DFT results

According to r2SCAN, from the optical spectrum, tetragonal ThMn4Al8 (#139) has a conduction-electron plasma energy of 2.50 eV.
According to r2SCAN+rVV10, from the optical spectrum, rhombohedral PtAu2Sn4 (#166) has a conduction-electron plasma energy of 6.32 eV.
At the r2SCAN, from the optical spectrum level, HfMn3 (P3m1) shows a conduction-electron plasma energy of 0.89 eV.
At the r2SCAN, from the optical spectrum level, Ac4SbS3 (C2/m) shows a conduction-electron plasma energy of 3.65 eV.